Computed values

GeO6Sr2Zr in Fm-3m, No. 225, (210) surface | r2SCAN | surface energy: 1.4 J/m2
Sr2B6O11 in P2/c | HSE06 | theoretical least direct gap: 6.92 eV
Bi6CoO16S2 in C2, No. 5 | r2SCAN+U and HSE06 | elastic constant (C46): -2.6 GPa
BO4V in I-4, No. 82 | an optimally tuned hybrid | theoretical band gap: 5.4 eV
Sc2Co3Ir in R-3m | r2SCAN | density: 8.75 g/cm³
AsS3Sr in P1, No. 1 | r2SCAN+rVV10 | elastic constant (C11): 23.3 GPa | elastic constant (C12): 23.9 GPa | elastic constant (C13): 22.6 GPa | elastic constant (C22): 41.0 GPa | elastic constant (C23): 23.2 GPa | elastic constant (C33): 58.2 GPa
amorphous 63TiO2·37HfO2 | r2SCAN+rVV10 (remark: a learned potential made the glass) | harmonic heat capacity (500 K): 0.515 J/(g K) | harmonic heat capacity (600 K): 0.534 J/(g K)
ordered Si0.125Ge0.875 in P-4m2, No. 115 | Tersoff (force field) (remark: without LO-TO splitting) | highest zone-center phonon frequency: 433 cm-1
Mg2Cd2Se2TeS in P1 | r2SCAN | theoretical band gap: 2.0 eV
ordered Ba0.75Sr0.25O in Cmmm, No. 65, hydrogen in an interstitial position (H_i), in the growth that favours it most | r2SCAN with HSE06 band edges | formation energy with Fermi level at valence band top (charge +1): -1.21 eV | formation energy with Fermi level at valence band top (charge -1): 4.15 eV
NiScSn in Pnma, No. 62 | r2SCAN | rms displacement at 298 K (Sc, a): 0.084 Å | rms displacement at 298 K (Sc, b): 0.098 Å | rms displacement at 298 K (Sc, c): 0.096 Å | rms displacement at 298 K (Ni, a): 0.114 Å | rms displacement at 298 K (Ni, b): 0.087 Å | rms displacement at 298 K (Ni, c): 0.087 Å
ZnSTe (Te content 31.25%)/ZnSSe (Se content 87.5%) heterojunction on ZnS0.125Se0.875(001) | HSE06 + spin-orbit coupling | electron barrier from the first layer into the second: -0.071 eV | hole barrier from the first layer into the second: 0.421 eV | theoretical first layer's gap: 2.052 eV | theoretical second layer's gap: 2.401 eV